First-principles data

Calculations on CdUO4 (Cmmm) with r2SCANh yield a unit-cell volume (Z = 2) of 169.4 Å³.
With PET-OMat-S (machine-learned potential), we obtain for PbSnTe2 (R-3m) a unit-cell volume (hexagonal axes) of 410.7 Å³ and a number of formula units Z of 3.
With r²SCAN, we obtain for Gd6Ni2Sn (No. 71) a unit-cell volume of 946.1 Å³ and a number of formula units Z of 4.
With r²SCAN, we obtain for Ti(SeO3)2 (No. 14) a unit-cell volume of 254.2 Å³ and a number of atoms in the cell of 18.